revPBE0 gives AsBiCs2Ga2O (Cm) a unit-cell volume (Z = 2) of 437.1 Å³. LDA predicts that rock-salt cesium fluoride has a unit-cell volume (8 atoms) of 196.2 Å³ and a volume per atom of 24.53 Å³.